| Formula | Symmetry | Functional | ΔE<sub>f</sub> [eV per atom] |
|---|---|---|---|
| KV<sub>3</sub>Te<sub>3</sub> | P-1 | r2SCAN meta-GGA | -0.71 |
| Hg3SbF6 | P-3m1 | r2SCAN+rVV10 | -1.80 |
| MgCdZn<sub>4</sub>O<sub>6</sub> | Cm | DFT (PBE) | -1.54 |
| CoMnFe<sub>4</sub>O<sub>8</sub> | C2/m | r2SCAN+U | -1.70 |
| LaRhGa<sub>3</sub> | Cmcm | r2SCAN meta-GGA | -0.82 |
| SrMgMnBi<sub>2</sub> | P-3m1 | r2SCAN meta-GGA | -0.61 |
| Li<sub>8</sub>GeO<sub>6</sub> | P31m | HSE06 hybrid DFT | -1.92 |
| ScFe<sub>2</sub>Co<sub>2</sub>B<sub>4</sub> | P4<sub>2</sub>mc | DFT (PBE) | -0.49 |